Task: estimate the r²SCAN+U result for NiBaF4 [Cmc21, No. 36].
Answer: theoretical band gap 5.00 eV